Computed values

formula; symmetry; method; result
NiCuPTe2; Cmc21; GGA-PBEsol; "cell volume V 389.1 Å³; number of formula units Z 4"
Zr2AuAg; Pmma; GGA-PBEsol; "cell volume V (Z = 2) 154.6 Å³; volume per atom 19.32 Å³"
PtCuAl4; I422; MACE-MPA-0 (machine-learned potential); "cell volume V 187.3 Å³; number of formula units Z 2"
fluorite-type LuH2; Fm-3m; r²SCAN; "cell volume V 125.3 Å³; number of formula units Z 4"
K3VO4; Imm2; r²SCAN; "cell volume V 307.9 Å³; number of atoms in the cell 16"
rhombohedral Bi; R-3m; DFT-LDA; "cell volume V (hexagonal axes) 201.8 Å³; number of atoms in the cell 6"
TiNi2Al; Fm-3m; PET-OMat-S (machine-learned potential); "cell volume V (16 atoms) 204.0 Å³; volume per atom 12.75 Å³"
TiHf2NbC4; C2/m; PET-MAD-S 1.6 (machine-learned potential); "cell volume V 184.8 Å³; number of atoms in the cell 16"
MnZrO3; R-3; r²SCAN+U; cell volume V (hexagonal axes, 30 atoms) 369.9 Å³
SmCoGa4; Cmcm; r²SCAN; cell volume V (Z = 4) 410.9 Å³
Tl3AsS4; Pnma; r²SCAN; cell volume V (Z = 4) 914.6 Å³
ScTa4C5; I4/m; r²SCAN; "cell volume V 224.8 Å³; number of formula units Z 2"
C10H10Cl4OTi2; P21/c; r²SCAN+rVV10; "cell volume V 706.3 Å³; number of atoms in the cell 54"
MgNi4P2; R-3m; r²SCAN; cell volume V (hexagonal axes, Z = 3) 262.7 Å³
B1 YN; -; DFT-LDA; cell volume V (Z = 4) 111.7 Å³
Ga4NPAs2; Amm2; PET-MAD-S 1.6 (machine-learned potential); "cell volume V (Z = 2) 304.0 Å³; volume per atom 19.00 Å³"
Sr6Tl2Ga9Al6Ge31; R3; r²SCAN; "cell volume V (hexagonal axes) 3749 Å³; number of formula units Z 3"
MoPd3; Pm-3m; GGA-PBEsol; "cell volume V (4 atoms) 58.92 Å³; volume per atom 14.73 Å³"
MoAs; P63/mmc; HSE12s+SOC; "cell volume V (4 atoms) 62.78 Å³; volume per atom 15.70 Å³"
Ca2NiAuN; P4/mmm; BLYP; "cell volume V 95.32 Å³; number of atoms in the cell 5"
wurtzite InN; P63mc; GGA-PBEsol; cell volume V (Z = 2) 61.91 Å³
K4Ag2O; I4/mmm; r²SCAN; "cell volume V 476.0 Å³; number of formula units Z 2"
TiMoAu; P4/nmm; HISS+SOC; "cell volume V 95.61 Å³; number of formula units Z 2"
Al2O2Se; I4/mmm; MACE-MPA-0 (machine-learned potential); "cell volume V (10 atoms) 124.5 Å³; volume per atom 12.45 Å³"
zinc-blende AlN; -; SevenNet-0+D3(BJ) (machine-learned potential); "cell volume V 83.48 Å³; number of formula units Z 4; volume per atom 10.44 Å³"
Ag; Im-3m; EAM (force field); "cell volume V 35.34 Å³; number of atoms in the cell 2"
Cr2F5; Fmmm; r²SCAN+U; cell volume V (Z = 8) 843.4 Å³
Li4YAs2; R-3m; r²SCAN; "cell volume V (hexagonal axes) 355.1 Å³; number of atoms in the cell 21"
Al2B2N3As; P-6m2; rVV10; cell volume V (Z = 1) 131.2 Å³
RbSbF6; R-3; r²SCAN+D3(BJ)-ATM; cell volume V (hexagonal axes, 24 atoms) 378.0 Å³
Al4PAs3; Amm2; GGA-PBEsol; "cell volume V (16 atoms) 355.5 Å³; volume per atom 22.22 Å³"
iridarsenite (IrAs2); -; HSEsol; "cell volume V 204.2 Å³; number of atoms in the cell 12"